{"formula": "triclinic CdS2H2", "sg": "P-1, No. 2", "xc": "r²SCAN+rVV10 shifted to the HSE06 gap", "long-wavelength refractive index": 2.02, "ε_inf": 4.06, "589 nm refractive index": 2.08, "Δn(λ → ∞)": 0.040, "double refraction for 589 nm light": 0.057, "Abbe's number": 20}
{"formula": "trigonal ZrNpPbO6", "sg": "P-31c, No. 163", "xc": "r2SCAN meta-GGA", "net spin moment [μ_B/atom]": 0.11}
{"formula": "trigonal ordered Ga0.75Al0.25As0.5Sb0.5", "sg": "P3m1, No. 156", "xc": "GGA-PBEsol", "lowest optical phonon frequency at Γ (imaginary shown as negative) [cm^-1]": 35.64}
{"formula": "monoclinic CaBa2B2SeS5", "sg": "Cm, No. 8", "xc": "DFT-LDA", "remark": "doubtful: it includes the strain energy of another functional's geometry", "mixing energy relative to Ba2CaB2S6 and Ba2CaB2Se6 in the C2/m structure [meV/atom]": -2.407}
{"formula": "monoclinic ordered GeS0.5Te0.5", "sg": "Cm, No. 8", "case": "+0.5% biaxial strain in the (001) plane", "xc": "r²SCAN0", "calculated E_g (direct) [eV]": 1.462}
{"formula": "tetragonal CuTiSi2", "sg": "I4/mmm, No. 139", "xc": "r2SCAN meta-GGA", "bare plasma frequency ω_pl [eV]": 4.01, "v_F,rms [×10⁵ m/s]": 4.95, "ρλ [×10⁻¹⁶ Ω m²]": 16.0, "smallest principal plasma frequency [eV]": 3.01, "plasma frequency along the direction where it is highest [eV]": 4.42, "ρλ along the most favorable axis [×10⁻¹⁶ Ω m²]": 13.8}
{"formula": "tetragonal Zr4O5N2", "sg": "I4cm, No. 108", "case": "p-type transport", "xc": "HSE06 + spin-orbit coupling", "S at carrier concentration 1e+18 cm⁻³ and T = 300 K [uV/K]": 662, "S at carrier concentration 1e+19 cm⁻³ and T = 300 K [uV/K]": 464, "S at carrier concentration 1e+20 cm⁻³ and T = 300 K [uV/K]": 270, "S at carrier concentration 1e+21 cm⁻³ and T = 300 K [uV/K]": 98}
{"formula": "TiAl7", "sg": "Fm-3m", "case": "+1% biaxial strain in the (001) plane", "xc": "EAM (force field)", "strain energy per atom [meV/atom]": 1.346, "average in-plane stress (tensile positive) [GPa]": 1.273}
{"formula": "orthorhombic Sn2Nb2Zr3Si", "sg": "Ima2, No. 46", "xc": "r2SCAN meta-GGA", "ρ [g/cm^3]": 7.56, "energy relative to competing phases [meV/atom]": 52, "E_coh [eV per atom]": 5.74, "N(E_F) [per eV per atom]": 0.58}
{"formula": "SrLa2InN", "sg": "P4/mmm", "xc": "r²SCAN+rVV10", "bulk modulus B [GPa]": 62}
{"formula": "monoclinic Fe2Ra2LiN3", "sg": "C2/c, No. 15", "xc": "r²SCAN + spin-orbit coupling", "orbital contribution to the Fe magnetic moment with spins oriented along [1 0 −0.36] [μB]": 0.041, "μ_orb of Fe (spins ∥ b) [μB]": 0.042}
{"formula": "monoclinic GaNi4Nb", "sg": "C2/m, No. 12", "xc": "r2SCAN meta-GGA", "L* (CIELAB colour)": 79, "CIELAB a* (+ red, − green)": 0.00, "color parameter b*": -2, "CIELAB chroma C*": 2}
{"formula": "orthorhombic HfNiTe2", "sg": "Cmce, No. 64", "xc": "r²SCAN+rVV10", "400–700 nm absorption cross section per volume of a sphere in water in the small-particle limit [μm²/μm³]": 12, "700–1350 nm absorption cross section per volume of a sphere in water in the small-particle limit [μm²/μm³]": 5.3}
{"formula": "monoclinic Pu2CeK3S6", "sg": "C2/m, No. 12", "xc": "r²SCAN+rVV10", "hull distance [meV/atom]": 0.0, "E_coh [eV per atom]": 4.78, "ρ [g/cm^3]": 4.77, "E_form (SOC) [eV per atom]": -2.018}
{"formula": "rhombohedral MoTl6O12", "sg": "R-3, No. 148", "xc": "r²SCAN + spin-orbit coupling", "spin splitting of the valence band [meV]": 0.00, "coefficient α of the SOC-induced valence-band spin splitting [eV Å]": 0.00, "spin splitting Δ_CB [meV]": 0.00, "CB spin-splitting coefficient α [eV Å]": 0.00}
{"formula": "trigonal VHfBr6", "sg": "P-31m, No. 162", "case": "neutral Li interstitial defect, 24-atom cell, from the pure elements", "xc": "r2SCAN meta-GGA", "remark": "doubtful: it includes the strain energy of another functional's geometry", "formation energy E_f [eV]": -1.31}